At the GGA-PBE level, MoHf₃C₂N₂ (P4mm) shows a volume of the conventional unit cell (8 atoms) of 93.90 Å³.
At the GGA-PBE level, Ca2Ge (Fm-3m) shows a unit-cell volume of 376.0 Å³ and a number of formula units Z of 4.
According to PBE+D4, wurtzite GaAs (P63mc) has a unit cell volume (Z = 2) of 90.90 Å³.
According to r2SCAN meta-GGA, GaZnCsS₃ (Amm2) has a conventional cell volume (Z = 8) of 1201 Å³.
According to HSE06 hybrid DFT, Al₃NP₂ (Imm2) has a cell volume of 197.0 Å³ and a number of atoms in the cell of 12.
According to GGA-PBEsol, BAl₄P₄As (I4̄) has a conventional cell volume (Z = 2) of 375.1 Å³ and a volume per atom of 18.76 Å³.
At the r2SCAN meta-GGA level, TiNb₂Sr₃O₉ (P3̄m1) shows a unit cell volume (15 atoms) of 191.3 Å³.
At the MACE-MPA-0 (machine-learned potential) level, FeCrCu₄Si₂Se₈ (Amm2) shows a unit cell volume (Z = 2) of 699.3 Å³.
According to HSE06 hybrid DFT, MgZrIrNi (F-43m) has a unit-cell volume of 250.9 Å³ and a number of atoms in the cell of 16.
According to r²SCAN+rVV10, AgKF₄ (I4/mcm) has a cell volume V (24 atoms) of 381.6 Å³ and a volume per atom of 15.90 Å³.
According to GGA-PBEsol, SbGa₂AlN₄ (P4̄m2) has a conventional cell volume (8 atoms) of 100.7 Å³.
According to r2SCAN meta-GGA, Fe₇V₆ (R3̄m) has a conventional cell volume (hexagonal axes, 39 atoms) of 480.5 Å³.
At the PET-OMat-S (machine-learned potential) level, Pb3S2Se (P3m1) (remark: doubtful: it relaxed to a cell whose proportions differ from the given one's by over 8%) shows a volume of the conventional unit cell (Z = 1) of 220.5 Å³.
According to GGA-PBEsol, Ni₂RuAlC (P4/mmm) has a cell volume of 55.49 Å³ and a number of formula units Z of 1.
According to GGA-PBEsol, Zn₄CoO₅ (P3m1) has a unit-cell volume of 229.1 Å³ and a number of atoms in the cell of 20.
According to SG4, WNbSi (Pnma) has a conventional cell volume of 183.7 Å³, a number of formula units Z of 4 and a volume per atom of 15.31 Å³.
At the r2SCAN meta-GGA level, GaCa₂Ba (Cmcm) shows a cell volume of 604.3 Å³ and a number of formula units Z of 4.
According to GGA-PBEsol, Zr4Ta4SiGe3 (I4mm) has a unit cell volume of 435.0 Å³ and a number of atoms in the cell of 24.
At the r2SCAN meta-GGA level, Zn3PoO6 (R3) shows a volume of the unit cell (hexagonal axes, Z = 3) of 339.6 Å³ and a volume per atom of 11.32 Å³.
At the r²SCAN+rVV10 level, BaMgGeBi (I4/mmm) shows a conventional cell volume of 494.2 Å³ and a number of formula units Z of 4.
According to r2SCAN meta-GGA, SnGe₂ (P6₂22) has a cell volume V (Z = 3) of 195.4 Å³.
According to r2SCAN meta-GGA, AgFeO₅S (C2/c) has a cell volume of 380.8 Å³ and a number of atoms in the cell of 32.
According to r2SCAN meta-GGA, Tm3AlS6 (R3) has a volume of the conventional unit cell (hexagonal axes) of 703.5 Å³ and a number of atoms in the cell of 30.
At the GGA-PBE level, zinc-blende SiGe (F-43m) shows a unit-cell volume of 176.8 Å³ and a number of formula units Z of 4.
At the GGA-PBEsol level, ZnNiTe (F4̄3m) shows a cell volume V of 207.2 Å³ and a number of atoms in the cell of 12.
According to r²SCAN+D3(BJ), Ga4TeSe3 (P2/m) has a cell volume V (16 atoms) of 416.3 Å³.
According to r2SCAN meta-GGA, Al₃YO₆ (C2/c) has a cell volume of 426.4 Å³, a number of formula units Z of 4 and a volume per atom of 10.66 Å³.
According to SevenNet-l3i5 (machine-learned potential), Rb₃ClBr₂ (P3̄m1) has a volume of the conventional unit cell (Z = 1) of 247.6 Å³.
At the r²SCAN+rVV10 level, N₄H₄ (Pmna) shows a unit cell volume (32 atoms) of 278.4 Å³ and a volume per atom of 8.700 Å³.
At the vdW-DF3-opt2 level, Al₂In₄NSbAs₄ (Pm) shows a unit-cell volume (12 atoms) of 304.0 Å³.
At the PBE+U level, Gd₂SrO₄ (Pnma) shows a unit cell volume (28 atoms) of 436.5 Å³.
According to r2SCAN meta-GGA, Rb2PtF6 (P-3m1) has a volume of the unit cell (9 atoms) of 146.2 Å³ and a volume per atom of 16.25 Å³.